Calculated properties

formula, space group, method, result
BaMgSb, I4/mmm, PET-OMat-S (machine-learned potential), conventional cell volume 403.2 Å³; number of atoms in the cell 12
SrZnS2, Pnma, r2SCAN meta-GGA, conventional cell volume (Z = 4) 363.8 Å³
BiInTe3, C2/m, PET-OMat-S+D3(BJ) (machine-learned potential), conventional cell volume 642.4 Å³; number of formula units Z 4; volume per atom 32.12 Å³
Pb2LaUS6, R3, r²SCAN+rVV10, conventional cell volume (hexagonal axes) 837.6 Å³; number of formula units Z 3
RuFeSe4, P2/m, r2SCAN meta-GGA, conventional cell volume 104.8 Å³; number of formula units Z 1
BaGa2PbO6, R-3, r²SCAN+D3(BJ), conventional cell volume (hexagonal axes) 467.3 Å³; number of formula units Z 3; volume per atom 15.58 Å³
ScGa3Al2, P-3m1, r2SCAN meta-GGA, conventional cell volume 402.5 Å³; number of formula units Z 4
CrCo2Al, Fm-3m, DFT (PBEsol), conventional cell volume 179.0 Å³; number of formula units Z 4; volume per atom 11.19 Å³